Computed values

crystal & symmetry & method & result \\
\hline
Cs₂NiO₂ & I4/mmm, tetragonal & r2SCAN+U+rVV10 & one-dimensional rms displacement of Cs atoms at 298 K 0.145 Å; one-dimensional rms displacement of Ni atoms at 298 K 0.136 Å; one-dimensional rms displacement of O atoms at 298 K 0.162 Å \\
Ba₂TeSe & R3̄m, rhombohedral & r2SCAN+rVV10 & one-dimensional rms displacement of Ba atoms at 298 K 0.109 Å; one-dimensional rms displacement of Te atoms at 298 K 0.110 Å; one-dimensional rms displacement of Se atoms at 298 K 0.112 Å \\